Computed values

## Li3SbTe4 (Fmm2)
DFT-PBE results
cell volume V: 1049 Å³
number of formula units Z: 4

## rhombohedral Cd2 Cu1 Mg1 O4 (R3m)
PET-OMat-S (machine-learned potential) results
cell volume V (hexagonal axes, 24 atoms): 345.3 Å³
volume per atom: 14.39 Å³